Calculated properties

| Formula | Space group | Case | Functional | Remark | Result |
|---|---|---|---|---|---|
| Li4MoO5 | P-1 | electrons | HSE06 + spin-orbit coupling | - | thermoelectric power (TEP) at 300 K with doping of 1e+18 per cubic centimetre -722 μV/K; thermoelectric power (TEP) at 300 K with doping of 1e+19 per cubic centimetre -524 μV/K; thermoelectric power (TEP) at 300 K with doping of 1e+20 per cubic centimetre -327 μV/K; thermoelectric power (TEP) at 300 K with doping of 1e+21 per cubic centimetre -140 μV/K |
| hexagonal PbZnCa | P6_3mc, hexagonal | hole-type charge carriers | r2SCAN + spin-orbit coupling | The undoped crystal's own electrons and holes change the coefficient by 10 μV/K or more up to 10²⁰ per cm³ at 300 K, up to 10²⁰ at 600 K and up to 10²¹ at 900 K, and the second set's often at heavier doping and lower temperature too. Those values, of which some even have their sign reversed, hang on the overlap, and on giving electrons and holes the same relaxation time. r2SCAN can close a real gap. HSE06 gives these bands no gap | thermoelectric power (TEP) at 300 K with doping of 1e+18 per cubic centimetre -30 μV/K; thermoelectric power (TEP) at 300 K with doping of 1e+19 per cubic centimetre -30 μV/K; thermoelectric power (TEP) at 300 K with doping of 1e+20 per cubic centimetre -29 μV/K; thermoelectric power (TEP) at 300 K with doping of 1e+21 per cubic centimetre 16 μV/K |
| SrGa2(P2O7)2 | P-1 | holes | r2SCAN + spin-orbit coupling | - | thermoelectric power (TEP) at 300 K with doping of 1e+18 per cubic centimetre 707 μV/K; thermoelectric power (TEP) at 300 K with doping of 1e+19 per cubic centimetre 508 μV/K; thermoelectric power (TEP) at 300 K with doping of 1e+20 per cubic centimetre 311 μV/K; thermoelectric power (TEP) at 300 K with doping of 1e+21 per cubic centimetre 124 μV/K |
| tetragonal ordered Ge0.25Si0.75 | P-4m2, tetragonal | hole-type charge carriers | HSE06 + spin-orbit coupling | - | thermoelectric power (TEP) at 300 K with doping of 1e+18 per cubic centimetre 454 μV/K; thermoelectric power (TEP) at 300 K with doping of 1e+19 per cubic centimetre 266 μV/K; thermoelectric power (TEP) at 300 K with doping of 1e+20 per cubic centimetre 120 μV/K; thermoelectric power (TEP) at 300 K with doping of 1e+21 per cubic centimetre 32 μV/K |
| monoclinic ordered SnTe0.25S0.75 | Pm, monoclinic | electrons as charge carriers | HSE06 + spin-orbit coupling | - | thermoelectric power (TEP) at 300 K with doping of 1e+18 per cubic centimetre -480 μV/K; thermoelectric power (TEP) at 300 K with doping of 1e+19 per cubic centimetre -287 μV/K; thermoelectric power (TEP) at 300 K with doping of 1e+20 per cubic centimetre -123 μV/K; thermoelectric power (TEP) at 300 K with doping of 1e+21 per cubic centimetre -44 μV/K |
| rhombohedral NiMgO3 | R-3, rhombohedral | electrons as charge carriers | r2SCAN+U + spin-orbit coupling | The electrons are so heavy that they may hop rather than move in bands, which the calculation assumes | thermoelectric power (TEP) at 300 K with doping of 1e+18 per cubic centimetre -824 μV/K; thermoelectric power (TEP) at 300 K with doping of 1e+19 per cubic centimetre -626 μV/K; thermoelectric power (TEP) at 300 K with doping of 1e+20 per cubic centimetre -427 μV/K; thermoelectric power (TEP) at 300 K with doping of 1e+21 per cubic centimetre -230 μV/K |
| monoclinic BaS2 | C2/c, monoclinic | electrons as charge carriers | HSE06 + spin-orbit coupling | - | thermoelectric power (TEP) at 300 K with doping of 1e+18 per cubic centimetre -675 μV/K; thermoelectric power (TEP) at 300 K with doping of 1e+19 per cubic centimetre -477 μV/K; thermoelectric power (TEP) at 300 K with doping of 1e+20 per cubic centimetre -284 μV/K; thermoelectric power (TEP) at 300 K with doping of 1e+21 per cubic centimetre -104 μV/K |
| BaSiO3 | C2/c | electrons | HSE06 + spin-orbit coupling | - | thermoelectric power (TEP) at 300 K with doping of 1e+18 per cubic centimetre -396 μV/K; thermoelectric power (TEP) at 300 K with doping of 1e+19 per cubic centimetre -206 μV/K; thermoelectric power (TEP) at 300 K with doping of 1e+20 per cubic centimetre -65 μV/K |